[r²SCAN] anti-Ruddlesden-Popper Sr₄Sb₂O: net moment = 0.00 μB per formula unit
[r²SCAN] Hf₂SiAs₃ (P-4m2): total magnetic moment = 0.00 μB per formula unit